compound	symmetry	method	phonon cutoff energy [meV]
Al2IrRh	#225	PBEsol+SOC	51
Ti5CN4	#166	r2SCAN	87